Computed values

* TiAuZn₄ (P6/mmm): PBEsol basal-plane ρλ 13.76 10⁻¹⁶ Ω m², ρλ product along [001] 8.379 10⁻¹⁶ Ω m², isotropic Poisson ratio (VRH) 0.321, polycrystalline longitudinal sound velocity 4.477 km/s, aggregate shear-wave velocity VS 2.297 km/s, elastic Debye temperature θD 312.9 K
* AgLaPtAu (R3m): r²SCAN basal-plane ρλ 15.63 10⁻¹⁶ Ω m², ρλ product along [001] 43.37 10⁻¹⁶ Ω m²
* MgHfPd₂ (P4/mmm): r²SCAN basal-plane ρλ 10.24 10⁻¹⁶ Ω m², ρλ product along [001] 7.870 10⁻¹⁶ Ω m²
* Sc₂Al (I4/mmm): PBEsol basal-plane ρλ 13.63 10⁻¹⁶ Ω m², ρλ product along [001] 22.05 10⁻¹⁶ Ω m²